Zn5MgS5Se (P3m1); DFT (PBEsol); enthalpy of formation -0.88 eV per atom